We ran HSE06 hybrid DFT on Pb3Sn2S3Se2 (space group R3m, #160) (at 2 GPa) and found that its theoretical lowest direct bandgap is 0.226 eV.

When GaVO4 (space group I-4, #82) is calculated with HSE12, the theoretical lowest direct bandgap is 5.887 eV.

When CdHgZn3Te5 (space group R3m, #160) is calculated with r²SCAN+D4, the theoretical lowest direct bandgap is 0.810 eV.

When FeTeSe (space group P2/m) is calculated with HSEsol, the theoretical lowest direct bandgap is 0.660 eV.

We ran HSE06 hybrid DFT on Pb4Zn2Se3Te3 (space group Cm, #8) and found that its theoretical lowest direct bandgap is 0.895 eV.

We ran HSE06 hybrid DFT on NaZnAsO4 (space group I-4, #82) (+2% uniaxial strain along [100]) and found that its theoretical lowest direct bandgap is 5.149 eV.

When SnSi7 (space group Amm2, #38) (+0.75% uniaxial strain along [001]) is calculated with HSE06 hybrid DFT, the theoretical lowest direct bandgap is 0.934 eV.

We ran SG4 on a (100)-oriented surface of SnHg3S4 (space group I-42m, #121) (15.0 Å film) and found that its theoretical lowest direct bandgap is 0.494 eV.

When CuAgSbO3 (space group Pc, #7) is calculated with r²SCAN50+SOC, the theoretical lowest direct bandgap is 5.710 eV.

When In2AlN3 (space group P3m1, #156) (+1.5% uniaxial strain along [0001]) is calculated with HSE06@PBE, the theoretical lowest direct bandgap is 1.198 eV.

When Ga6AsP5 (space group C222, #21) (+1.6% uniaxial strain along [010]) is calculated with HSE06 hybrid DFT, the theoretical lowest direct bandgap is 2.148 eV.

When YScAl2N4 (space group I-4m2, #119) is calculated with HSE06 hybrid DFT, the theoretical lowest direct bandgap is 2.119 eV and the harmonic mean of the directional hole effective masses is 0.424 m0.

When LiLaO2 (space group P4/nmm, #129) (on the lattice of LiYO2) is calculated with DD-PBE0, the theoretical lowest direct bandgap is 2.844 eV.

We ran vdW-DF2 on HfSSe (space group P3m1, #156) (at 4 GPa) and found that its theoretical lowest direct bandgap is 1.010 eV.

When LiSc2NbO6 (space group R3, #146) is calculated with HSE06 hybrid DFT, the theoretical lowest direct bandgap is 5.501 eV.

We ran HISS on Ba3Mg3AsP2H3 (space group R3, #146) and found that its theoretical lowest direct bandgap is 3.231 eV.

We ran r2SCAN meta-GGA on the (001) surface of RhAsTe (space group P213) (12.3 Å film) and found that its theoretical lowest direct bandgap is 0.294 eV.

When Ba2SiO4 (space group P21/m) (-3.6% biaxial strain in the (100) plane, other dimensions held) is calculated with HSE06 hybrid DFT, the theoretical lowest direct bandgap is 6.482 eV and the mean biaxial stress (tension positive) is -5.281 GPa.

When Mg2OS (space group Pmmn) (+0.8% biaxial strain in the (001) plane) is calculated with DFT (PBEsol), the theoretical lowest direct bandgap is 3.118 eV.

We ran M06-HF on Pb3HgSSe3 (space group Pm, #6) and found that its theoretical lowest direct bandgap is 6.304 eV and its median energy of optical excitations is 9.086 eV.

When a (100)-oriented surface of Ag2HgSI2 (space group Cmc21, #36) (6.8 Å film) is calculated with r²SCAN+rVV10, the theoretical lowest direct bandgap is 2.250 eV.

We ran HSE03 on BaCu2S2 (space group I41/amd, #141) and found that its theoretical lowest direct bandgap is 2.508 eV. Measurements on BaCu2S2 (α, Pnma) find a band gap of 2.3 eV.

When Cu3AuS2 (space group R32, #155) (+4.5% uniaxial strain along [0001], other dimensions held) is calculated with HSE06 hybrid DFT, the theoretical lowest direct bandgap is 1.978 eV.

We ran HSE06 hybrid DFT on Cd3ZnSe3Te (space group Cm, #8) and found that its theoretical lowest direct bandgap is 1.328 eV.